{"formula": "GaCs6Sb3", "sg": "P2_1/m, no. 11", "xc": "r2SCAN+rVV10 shifted to the HSE06 gap", "long-wavelength refractive index": 2.72, "high-frequency dielectric constant": 7.41, "589 nm refractive index": 3.22, "static electronic birefringence": 0.422, "birefringence at 589 nm": 0.739, "threshold energy for direct absorption of 1 per micrometer [eV]": 1.48}
{"formula": "MgCoO2", "sg": "P21/m", "xc": "r2SCAN+U shifted to the HSE06 gap", "long-wavelength refractive index": 1.91, "high-frequency dielectric constant": 3.65, "589 nm refractive index": 1.95, "static electronic birefringence": 0.027, "birefringence at 589 nm": 0.033, "Abbe number": 35}
{"formula": "NaPaOS2", "sg": "Cmcm", "xc": "r2SCAN shifted to the HSE06 gap", "long-wavelength refractive index": 2.58, "high-frequency dielectric constant": 6.63, "589 nm refractive index": 2.98, "static electronic birefringence": 0.641, "birefringence at 589 nm": 1.103, "threshold energy for direct absorption of 1 per micrometer [eV]": 1.94}
{"formula": "wurtzite cadmium(II) sulfide", "sg": "P6_3mc, no. 186", "measured": "refractive index 2.5 (average index), electronic permittivity 5.2, size of the birefringence 0.017 (single crystal, at 1400 nm)", "xc": "r2SCAN+rVV10 shifted to the HSE06 gap", "long-wavelength refractive index": 2.28, "high-frequency dielectric constant": 5.21, "589 nm refractive index": 2.47, "static electronic birefringence": 0.007, "birefringence at 589 nm": 0.003, "threshold energy for direct absorption of 1 per micrometer [eV]": 2.26}
{"formula": "RbNaZrO3", "sg": "C2/c", "xc": "r2SCAN shifted to the HSE06 gap", "long-wavelength refractive index": 1.75, "high-frequency dielectric constant": 3.07, "589 nm refractive index": 1.78, "static electronic birefringence": 0.082, "birefringence at 589 nm": 0.087, "Abbe number": 42}
{"formula": "SnScAgSe3", "sg": "Pnma, no. 62", "xc": "r2SCAN+rVV10 shifted to the HSE06 gap", "long-wavelength refractive index": 3.28, "high-frequency dielectric constant": 10.8, "589 nm refractive index": 4.56, "static electronic birefringence": 0.292, "birefringence at 589 nm": 1.352, "threshold energy for direct absorption of 1 per micrometer [eV]": 1.75}
{"formula": "UPb2Cl8", "sg": "C2/m, no. 12", "xc": "r2SCAN+rVV10 shifted to the HSE06 gap", "long-wavelength refractive index": 1.88, "high-frequency dielectric constant": 3.52, "589 nm refractive index": 1.91, "static electronic birefringence": 0.081, "birefringence at 589 nm": 0.089, "Abbe number": 32}
{"formula": "CrIn2F6", "sg": "P-1, no. 2", "xc": "r2SCAN+U shifted to the HSE06 gap", "long-wavelength refractive index": 1.69, "high-frequency dielectric constant": 2.85, "589 nm refractive index": 1.75, "static electronic birefringence": 0.122, "birefringence at 589 nm": 0.168, "threshold energy for direct absorption of 1 per micrometer [eV]": 2.70}